First-principles data

According to PBEsol, CuAu-ordered CuAlSe<sub>2</sub> has a unit cell volume of 85.02 Å³ and a number of formula units Z of 1.
According to PBEsol, Pd<sub>6</sub>In<sub>3</sub>Mg<sub>2</sub>Ga (space group Cmmm) has a cell volume V of 386.3 Å³ and a number of formula units Z of 2.
According to N12, Zr<sub>4</sub>RhMn (space group I422) has a volume of the conventional unit cell (12 atoms) of 228.8 Å³.
According to PET-OMAD-S (machine-learned potential), V<sub>6</sub>GaAl<sub>5</sub> (space group C2/m) (remark: doubtful: it relaxed to a cell whose proportions differ from the given one's by over 8%) has a cell volume V (Z = 2) of 330.3 Å³ and a volume per atom of 13.76 Å³.
At the r2SCANh level, Ag<sub>16</sub>Al<sub>15</sub>SbSe<sub>24</sub>S<sub>8</sub> (space group P1) shows a unit-cell volume (64 atoms) of 1530 Å³.
According to r²SCAN, Sc(TeO<sub>3</sub>)F (space group P2<sub>1</sub>/m) has a conventional cell volume of 180.6 Å³ and a number of atoms in the cell of 12.
At the r²SCAN level, ZnMoN<sub>2</sub> (space group P6<sub>3</sub>mc) shows a volume of the unit cell (8 atoms) of 83.84 Å³.
At the r2SCAN+U level, MnO(SO<sub>4</sub>) (space group Pnma) shows a volume of the conventional unit cell (Z = 4) of 303.5 Å³.
At the N12 level, Cd5Ir6Al (space group Immm) shows a unit cell volume (Z = 2) of 384.7 Å³.
According to r2SCAN+rVV10, Ba<sub>2</sub>SrPt (space group Cmcm) has a unit-cell volume (16 atoms) of 663.2 Å³ and a volume per atom of 41.45 Å³.
At the PET-OMAD-S (machine-learned potential) level, La3ScO6 (space group R-3) shows a volume of the conventional unit cell (hexagonal axes) of 971.3 Å³, a number of atoms in the cell of 60 and a volume per atom of 16.19 Å³.
At the PBE level, Pb2ZrTiO6 (space group P4/mmm) shows a volume of the conventional unit cell (10 atoms) of 136.3 Å³ and a volume per atom of 13.63 Å³.
At the PBEsol level, K<sub>4</sub>H<sub>3</sub>F (space group I4/mmm) shows a cell volume V of 334.4 Å³, a number of atoms in the cell of 16 and a volume per atom of 20.90 Å³.
At the MACE-MPA-0 (machine-learned potential) level, ScGaO3 (space group Pnma) shows a unit cell volume (20 atoms) of 207.1 Å³ and a volume per atom of 10.36 Å³.
According to r²SCAN, ThPt<sub>2</sub>Ge<sub>2</sub> (space group I4/mmm) has a volume of the conventional unit cell (10 atoms) of 192.1 Å³.
According to HSE06, half-Heusler TmPtSb has a unit cell volume of 280.2 Å³ and a number of formula units Z of 4.
According to PET-MAD-S 1.6 (machine-learned potential), Si<sub>4</sub>CGe<sub>3</sub> (space group Cm) has a unit-cell volume of 288.5 Å³ and a number of formula units Z of 2.
According to PBEsol, BiGaTeO6 (space group P312) has a volume of the unit cell (9 atoms) of 115.8 Å³.
At the GFN1-xTB (tight binding) level, B<sub>2</sub>NP (space group P-4m2) shows a unit cell volume of 35.47 Å³ and a number of atoms in the cell of 4.
According to r²SCAN, KRbSn2O3 (space group R-3m) has a unit-cell volume (hexagonal axes) of 468.4 Å³ and a number of atoms in the cell of 21.
According to r²SCAN, DyRh2B2C (space group I4/mmm) has a volume of the conventional unit cell (12 atoms) of 146.4 Å³.
According to r2SCAN+U, Sr<sub>15</sub>Cu<sub>8</sub>Ir<sub>8</sub>SbO<sub>48</sub> (space group P1) has a conventional cell volume of 989.6 Å³ and a number of formula units Z of 1.
According to optB88-vdW, rock-salt HfN (space group Fm-3m) has a volume of the unit cell (8 atoms) of 93.18 Å³.
At the PBEsol level, PbGe<sub>4</sub> (space group R3m) shows a unit cell volume (hexagonal axes) of 787.0 Å³, a number of atoms in the cell of 30 and a volume per atom of 26.23 Å³.
At the PBE level, marcasite-type RuSb2 (space group Pnnm) shows a volume of the conventional unit cell of 131.2 Å³ and a number of formula units Z of 2.
According to r²SCAN, HfZr<sub>12</sub>Zn<sub>3</sub> (space group P4/mmm) has a volume of the unit cell of 339.2 Å³ and a number of atoms in the cell of 16.
According to LDA, Au<sub>2</sub>SiS<sub>3</sub> (space group Cmc2<sub>1</sub>) (remark: doubtful: it relaxed to a cell whose proportions differ from the given one's by over 8%) has a unit-cell volume of 508.2 Å³ and a number of formula units Z of 4.
At the HSE06 level, Nb<sub>4</sub>Ni (space group C2/m) shows a volume of the conventional unit cell of 164.0 Å³ and a number of atoms in the cell of 10.
At the r²SCAN level, SnGe7 (space group I-42m) shows a conventional cell volume (16 atoms) of 388.1 Å³.
At the HSE06 level, Y<sub>2</sub>Cu<sub>2</sub>Sn (space group Cmmm) shows a volume of the unit cell (Z = 2) of 214.7 Å³.
According to r²SCAN, rock-salt KBr (space group Fm-3m) has a conventional cell volume of 285.7 Å³ and a number of formula units Z of 4.
At the SevenNet-0 (machine-learned potential) level, LaCuO3 (space group R-3c) shows a unit cell volume (hexagonal axes, 30 atoms) of 353.2 Å³.